Task: estimate the PBE result for Fe3Al2Si3 [P-1, #2].
Answer: volume of the unit cell (Z = 2) 196.5 Å³ and volume per atom 12.28 Å³

Q: What does r2SCAN+D3(BJ) give for HfTiSe4 [P2/m, #10]?
A: The volume of the unit cell is 140.9 Å³ and the number of formula units Z is 1.

Q: What does r²SCAN give for InSbSe2 [C2/c, #15]?
A: The volume of the unit cell is 442.2 Å³ and the number of formula units Z is 4.

Task: estimate the r²SCAN result for Ge2Te2Se [Cmc2_1, #36].
Answer: volume of the unit cell 535.3 Å³ and number of atoms in the cell 20

Q: What does optPBE-vdW give for LaNiO2 [P4/mmm, #123] (remark: doubtful)?
A: The volume of the unit cell is 53.33 Å³ and the number of formula units Z is 1.

Q: What does LDA+U give for cubic rubidium cadmium trifluoride?
A: The volume of the unit cell (Z = 1) is 81.93 Å³.

Task: estimate the LDA result for Y3TlZn2 [P-3m1].
Answer: volume of the unit cell (6 atoms) 135.5 Å³

Q: What does SCAN give for Pb2Rh2O7 [Fd-3m, #227]?
A: The volume of the unit cell is 1050 Å³ and the number of formula units Z is 8.